DFT results

Task: estimate the PBEsol+DMFT result for TiCoGe [P-62m].
Answer: electronic specific-heat coefficient γ 8.523 mJ/(mol K²)

Task: estimate the r2SCAN meta-GGA result for La$_{3}$Ni$_{4}$Cu$_{2}$ [C2/m, No. 12].
Answer: energy above the convex hull 23 meV/atom, crystal binding energy relative to isolated atoms 4.47 eV atom⁻¹, electronic density of states at the Fermi level N(E$_{F}$) 0.64 per eV per atom, unrenormalised electronic heat capacity coefficient 13.68 mJ/(mol K²) and density 7.34 g/cm^3

In the lab, SiSe2 (phase not stated) shows a standard entropy of 94.2 J/(mol K) (298 K).
Q: What does r²SCAN+rVV10 give for orthorhombic SiSe$_{2}$?
A: The S$_{vib}$(50 K) is 19.2 J/(mol K), the S$_{vib}$(100 K) is 42.3 J/(mol K), the S$_{vib}$(200 K) is 77.1 J/(mol K), the S$_{vib}$(298 K) is 102.3 J/(mol K), the S$_{vib}$(600 K) is 150.9 J/(mol K) and the S$_{vib}$(1000 K) is 188.4 J/(mol K).

Q: What does r²SCAN+U give for Sr3Ni2O6 [R-3c]?
A: The molar heat capacity at constant volume at 50 K is 33 J/(mol K), the molar heat capacity at constant volume at 100 K is 97 J/(mol K), the molar heat capacity at constant volume at 200 K is 183 J/(mol K), the molar heat capacity at constant volume at 298 K is 222 J/(mol K), the molar heat capacity at constant volume at 600 K is 260 J/(mol K) and the molar heat capacity at constant volume at 1000 K is 268 J/(mol K).

Task: estimate the r2SCAN meta-GGA result for ZnAu2F8 [P21/c].
Answer: molar heat capacity at constant volume at 50 K 65 J/(mol K), molar heat capacity at constant volume at 100 K 128 J/(mol K), molar heat capacity at constant volume at 200 K 197 J/(mol K), molar heat capacity at constant volume at 298 K 229 J/(mol K), molar heat capacity at constant volume at 600 K 261 J/(mol K) and molar heat capacity at constant volume at 1000 K 270 J/(mol K)

Q: What does r²SCAN+rVV10, harmonic give for Cs10Si4Te3 [R3m]?
A: The r2SCAN first phonon gap ω$_{top}$/ω$_{bottom}$ (no gap = 1) is 1.26, the r2SCAN-calculated energy of zero-point motion is 18.2 meV/atom and the vibrational entropy S$_{vib}$ at 298 K (r2SCAN) is 908 J/(mol K).

Q: What does r2SCAN meta-GGA give for FeCo$_{4}$Ni$_{4}$ [I4/mmm, No. 139]?
A: The energy above the convex hull is 51 meV/atom, the crystal binding energy relative to isolated atoms is 4.70 eV atom⁻¹, the electronic density of states at the Fermi level N(E$_{F}$) is 0.96 per eV per atom, the unrenormalised electronic heat capacity coefficient is 20.34 mJ/(mol K²) and the density is 9.05 g/cm^3.

Q: What does r2SCAN meta-GGA give for CeMgTl [P$\bar{6}$2m, No. 189]?
A: The energy above the convex hull is 0.0 meV/atom, the crystal binding energy relative to isolated atoms is 3.00 eV atom⁻¹, the electronic density of states at the Fermi level N(E$_{F}$) is 0.06 per eV per atom, the unrenormalised electronic heat capacity coefficient is 0.45 mJ/(mol K²), the density is 7.32 g/cm^3 and the formation enthalpy with spin-orbit coupling is -0.452 eV atom⁻¹.

Task: estimate the r²SCAN, quasi-harmonic to first order, at constant pressure, with the electrons' part, if any result for MgRh$_{2}$P [Pnma, No. 62].
Answer: heat capacity at constant pressure at room temperature (r2SCAN) 92.8 J/(mol K)

Task: estimate the r2SCAN meta-GGA result for Zr3VCo8 [R3m].
Answer: energy above the convex hull 59 meV/atom, crystal binding energy relative to isolated atoms 5.13 eV atom⁻¹, electronic density of states at the Fermi level N(E$_{F}$) 0.95 per eV per atom, unrenormalised electronic heat capacity coefficient 27.0 mJ/(mol K²) and density 8.18 g/cm^3

Task: estimate the r2SCAN meta-GGA result for Cu$_{12}$Ga$_{3}$Ge [P4/mmm, No. 123].
Answer: energy above the convex hull 20 meV/atom, crystal binding energy relative to isolated atoms 3.76 eV atom⁻¹, electronic density of states at the Fermi level N(E$_{F}$) 0.29 per eV per atom, unrenormalised electronic heat capacity coefficient 11.0 mJ/(mol K²) and density 8.89 g/cm^3

Q: What does PBEsol+DMFT give for a (001) slab of ScNb$_{2}$O$_{6}$ [P2$_{1}$/c, No. 14] (5.7 Å film)?
A: The electronic specific-heat coefficient γ is 6.939 mJ/(mol K²).

Task: estimate the r2SCAN meta-GGA result for CaAuIn$_{4}$ [Cmcm, No. 63].
Answer: energy above the convex hull 19 meV/atom, crystal binding energy relative to isolated atoms 2.95 eV atom⁻¹, electronic density of states at the Fermi level N(E$_{F}$) 0.26 per eV per atom, unrenormalised electronic heat capacity coefficient 3.66 mJ/(mol K²), density 7.85 g/cm^3 and formation enthalpy with spin-orbit coupling -0.444 eV atom⁻¹

Task: estimate the r2SCAN meta-GGA result for Ti2GaSi [P21/m].
Answer: energy above the convex hull 33 meV/atom, crystal binding energy relative to isolated atoms 4.87 eV atom⁻¹, electronic density of states at the Fermi level N(E$_{F}$) 0.50 per eV per atom, unrenormalised electronic heat capacity coefficient 4.76 mJ/(mol K²) and density 5.16 g/cm^3

Task: estimate the r2SCAN meta-GGA result for the PtAl crystal.
Answer: ΔV/V on formation from the elements -7.00 %, formation enthalpy -214.24 kJ/mol, energy above the convex hull of competing phases -15.78 kJ/mol, Young modulus 218.800 GPa, K 203.5 GPa and shear modulus of elasticity 82.8 GPa

Task: estimate the r²SCAN+rVV10 result for Ca$_{5}$Sb$_{3}$F [I4/mcm, No. 140].
Answer: S$_{vib}$(50 K) 39.6 J/(mol K), S$_{vib}$(100 K) 119.7 J/(mol K), S$_{vib}$(200 K) 244.8 J/(mol K), S$_{vib}$(298 K) 327.6 J/(mol K), S$_{vib}$(600 K) 479.7 J/(mol K) and S$_{vib}$(1000 K) 593.1 J/(mol K)

Task: estimate the PBEsol+DMFT result for Zr2Fe8Si3Ge [Amm2].
Answer: electronic specific-heat coefficient γ 80.28 mJ/(mol K²)

Task: estimate the r2SCAN meta-GGA result for SrCoRuSi$_{2}$ [I$\bar{4}$m2, No. 119].
Answer: energy above the convex hull 19 meV/atom, crystal binding energy relative to isolated atoms 5.02 eV atom⁻¹, electronic density of states at the Fermi level N(E$_{F}$) 0.44 per eV per atom, unrenormalised electronic heat capacity coefficient 5.20 mJ/(mol K²) and density 5.78 g/cm^3

Task: estimate the PBEsol+DMFT result for CoAgAl2 [Fm-3m].
Answer: electronic specific-heat coefficient γ 8.236 mJ/(mol K²)

Task: estimate the r²SCAN+rVV10 result for Cs3Nb2Br9 [P63/mmc].
Answer: S$_{vib}$(50 K) 141 J/(mol K), S$_{vib}$(100 K) 305 J/(mol K), S$_{vib}$(200 K) 518 J/(mol K), S$_{vib}$(298 K) 652 J/(mol K), S$_{vib}$(600 K) 892 J/(mol K) and S$_{vib}$(1000 K) 1070 J/(mol K)

Task: estimate the r2SCAN meta-GGA result for V$_{3}$Mo$_{3}$Al$_{2}$ [R32, No. 155].
Answer: energy above the convex hull 15 meV/atom, crystal binding energy relative to isolated atoms 5.02 eV atom⁻¹, electronic density of states at the Fermi level N(E$_{F}$) 0.66 per eV per atom, unrenormalised electronic heat capacity coefficient 12.48 mJ/(mol K²) and density 7.15 g/cm^3

Q: What does PBEsol+DMFT give for a (100) slab of VRhAs [Pnma, No. 62] (6.0 Å film)?
A: The electronic specific-heat coefficient γ is 9.066 mJ/(mol K²).

Q: What does PBEsol+DMFT give for a (100)-cut slab of Hf$_{2}$IrCo$_{2}$ (about 10 Å thick (on the ordered crystal's own axes), with Ni for the outermost Co)?
A: The electronic specific-heat coefficient γ is 11.365 mJ/(mol K²).

Task: estimate the r2SCAN meta-GGA result for SrMg$_{2}$S$_{3}$ [P$\bar{3}$m1, No. 164].
Answer: molar heat capacity at constant volume at 50 K 27.0 J/(mol K), molar heat capacity at constant volume at 100 K 81.0 J/(mol K), molar heat capacity at constant volume at 200 K 125.4 J/(mol K), molar heat capacity at constant volume at 298 K 138.0 J/(mol K), molar heat capacity at constant volume at 600 K 146.4 J/(mol K) and molar heat capacity at constant volume at 1000 K 148.8 J/(mol K)